Computed values

La$_3$Au$_3$Al$_5$Ga (Cm, no. 8) was studied in DFT (r2SCAN), where its volume of the unit cell equals 542.1 Å³ and its number of formula units Z equals 2. Within r2SCAN+rVV10, Zn$_2$AlAsSe$_2$ (Cmc2$_1$, no. 36) is found to have a volume of the unit cell of 541.2 Å³ and a number of formula units Z of 4. Within r2SCAN+rVV10, La$_3$Ti$_4$O$_{12}$ (Amm2, no. 38) is found to have a volume of the unit cell (38 atoms) of 467.4 Å³ and a volume per atom of 12.30 Å³. Within PET-OMat-S (machine-learned potential), Ag$_2$In (P6$_3$/mmc, no. 194) is found to have a volume of the unit cell (Z = 2) of 118.9 Å³. tetragonal rutile VO$_2$ was studied in MACE-MPA-0 (machine-learned potential), where its volume of the unit cell (Z = 2) equals 62.05 Å³ and its volume per atom equals 10.34 Å³. hexagonal close-packed Ag was studied in DFT (r2SCAN), where its volume of the unit cell (2 atoms) equals 34.69 Å³. TiSiN$_2$O (Cc, no. 9) was studied in vdW-DF-C09, where its volume of the unit cell equals 279.1 Å³, its number of atoms in the cell equals 20 and its volume per atom equals 13.96 Å³. Within DFT (LDA), rhombohedral RbLi2SbBr6 (#148) is found to have a volume of the unit cell (hexagonal axes, 30 atoms) of 939.1 Å³. Within r2SCAN+rVV10, AuSn$_2$SiAs$_3$ (Pc, no. 7) is found to have a volume of the unit cell of 319.1 Å³ and a number of formula units Z of 2. Within DFT (PBEsol), Al3NPAs (P3m1) is found to have a volume of the unit cell (Z = 1) of 105.4 Å³. Within DFT (PBEsol), RbKPtCl6 (F-43m) is found to have a volume of the unit cell (36 atoms) of 941.2 Å³ and a volume per atom of 26.14 Å³. ScMo$_3$C$_4$ (Pm$\bar{3}$m, no. 221) was studied in DFT (r2SCAN), where its volume of the unit cell (Z = 1) equals 84.72 Å³ and its volume per atom equals 10.59 Å³. Within r2SCAN+rVV10, ZrTi$_5$N$_6$ (C2/m, no. 12) is found to have a volume of the unit cell (Z = 2) of 238.3 Å³. Within DFT (r2SCAN), CuIrF6 (P-1) is found to have a volume of the unit cell (8 atoms) of 97.20 Å³. Mn$_2$CoGe$_2$ (Pnma, no. 62) was studied in DFT (r2SCAN), where its volume of the unit cell equals 285.4 Å³ and its number of atoms in the cell equals 20. NiAgIn (Imma, no. 74) was studied in DFT (PBEsol), where its volume of the unit cell (12 atoms) equals 215.9 Å³.